KPbInBr6 (P-31c) | r2SCAN+rVV10 | mean Bader basin volume (K): 22.2 Å³ | mean Bader basin volume (Pb): 25.7 Å³ | mean Bader basin volume (In): 15.2 Å³ | mean Bader basin volume (Br): 41.4 Å³
Ta4GeC2S (P-6m2) | r2SCAN | mean Bader basin volume (Ta): 12.5 Å³ | mean Bader basin volume (Ge): 19.6 Å³ | mean Bader basin volume (C): 11.5 Å³ | mean Bader basin volume (S): 18.5 Å³
C5H7Cl2NO2 (P2_1/c) | r2SCAN+rVV10 | mean Bader basin volume (C): 9.6 Å³ | mean Bader basin volume (H): 3.6 Å³ | mean Bader basin volume (O): 18.0 Å³ | mean Bader basin volume (N): 12.7 Å³ | mean Bader basin volume (Cl): 31.1 Å³
MgPtPuO6 (P-31c) | r2SCAN | mean Bader basin volume (Mg): 4.9 Å³ | mean Bader basin volume (Pt): 12.2 Å³ | mean Bader basin volume (Pu): 13.8 Å³ | mean Bader basin volume (O): 12.7 Å³
Sr3ZnRhO6 (R-3c) | r2SCAN | mean Bader basin volume (Sr): 15.9 Å³ | mean Bader basin volume (Zn): 10.6 Å³ | mean Bader basin volume (Rh): 10.4 Å³ | mean Bader basin volume (O): 13.2 Å³
Ba3WN4 (Pnma) | r2SCAN | mean Bader basin volume (Ba): 24.9 Å³ | mean Bader basin volume (W): 12.4 Å³ | mean Bader basin volume (N): 18.0 Å³
BaCaMnF7 (P2_1/c) | r2SCAN+U | mean Bader basin volume (Ba): 24.0 Å³ | mean Bader basin volume (Ca): 11.5 Å³ | mean Bader basin volume (Mn): 7.6 Å³ | mean Bader basin volume (F): 14.2 Å³
NaInSnBr4 (P2_1/m) | r2SCAN+rVV10 | mean Bader basin volume (Na): 10.1 Å³ | mean Bader basin volume (In): 33.4 Å³ | mean Bader basin volume (Sn): 26.6 Å³ | mean Bader basin volume (Br): 39.4 Å³
AgIn4Sn4 (I-42m) | r2SCAN | mean Bader basin volume (Ag): 20.9 Å³ | mean Bader basin volume (In): 25.9 Å³ | mean Bader basin volume (Sn): 30.3 Å³
SrCu9Si2 (I4_1/amd) | r2SCAN | mean Bader basin volume (Sr): 16.8 Å³ | mean Bader basin volume (Cu): 13.2 Å³ | mean Bader basin volume (Si): 14.1 Å³
HfRhPdZn (I-4m2) | r2SCAN | mean Bader basin volume (Hf): 12.5 Å³ | mean Bader basin volume (Rh): 18.8 Å³ | mean Bader basin volume (Pd): 18.0 Å³ | mean Bader basin volume (Zn): 12.6 Å³
ordered Ba0.5Sr0.5AgSF (P4mm) | r2SCAN | mean Bader basin volume (Ag): 18.8 Å³ | mean Bader basin volume (Ba): 23.7 Å³ | mean Bader basin volume (Sr): 17.5 Å³ | mean Bader basin volume (S): 26.2 Å³ | mean Bader basin volume (F): 14.3 Å³
Ag7Au2Al2 (C2/m) | r2SCAN | mean Bader basin volume (Ag): 18.3 Å³ | mean Bader basin volume (Au): 22.7 Å³ | mean Bader basin volume (Al): 8.3 Å³
La2AgAu3Sn4 (P-4m2) | r2SCAN | mean Bader basin volume (La): 24.6 Å³ | mean Bader basin volume (Ag): 21.4 Å³ | mean Bader basin volume (Au): 26.8 Å³ | mean Bader basin volume (Sn): 23.4 Å³
Sr2Zn3Ge (Fmmm) | r2SCAN | mean Bader basin volume (Sr): 20.3 Å³ | mean Bader basin volume (Zn): 25.0 Å³ | mean Bader basin volume (Ge): 32.5 Å³
RuPt2Au (R-3m) | r2SCAN | mean Bader basin volume (Ru): 13.4 Å³ | mean Bader basin volume (Pt): 15.9 Å³ | mean Bader basin volume (Au): 16.2 Å³
Ti2V2Ga3 (Cmmm) | r2SCAN | mean Bader basin volume (Ti): 11.9 Å³ | mean Bader basin volume (V): 12.5 Å³ | mean Bader basin volume (Ga): 18.0 Å³
Sc4Pd2ZnIn (R-3m) | r2SCAN | mean Bader basin volume (Sc): 11.7 Å³ | mean Bader basin volume (Pd): 27.9 Å³ | mean Bader basin volume (Zn): 23.2 Å³ | mean Bader basin volume (In): 27.3 Å³
CsGdCr2O8 (P-3m1) | r2SCAN | mean Bader basin volume (Cs): 36.1 Å³ | mean Bader basin volume (Gd): 15.1 Å³ | mean Bader basin volume (Cr): 7.4 Å³ | mean Bader basin volume (O): 18.9 Å³
MgAgAu4 (C2/m) | r2SCAN | mean Bader basin volume (Mg): 5.7 Å³ | mean Bader basin volume (Ag): 16.5 Å³ | mean Bader basin volume (Au): 20.5 Å³
Sc2FeSi2 (C2/m) | r2SCAN | mean Bader basin volume (Sc): 11.4 Å³ | mean Bader basin volume (Fe): 15.7 Å³ | mean Bader basin volume (Si): 21.8 Å³
Ho2O2(CN2) (P-3m1) | r2SCAN | mean Bader basin volume (Ho): 13.4 Å³ | mean Bader basin volume (C): 7.4 Å³ | mean Bader basin volume (O): 13.1 Å³ | mean Bader basin volume (N): 17.5 Å³
K2LiPbBr5 (Cmc2_1) | r2SCAN+rVV10 | mean Bader basin volume (K): 21.7 Å³ | mean Bader basin volume (Li): 3.9 Å³ | mean Bader basin volume (Pb): 25.3 Å³ | mean Bader basin volume (Br): 41.5 Å³
Ba2InSe4 (P21/m) | r2SCAN+rVV10 | mean Bader basin volume (Ba): 27.2 Å³ | mean Bader basin volume (In): 19.1 Å³ | mean Bader basin volume (Se): 36.0 Å³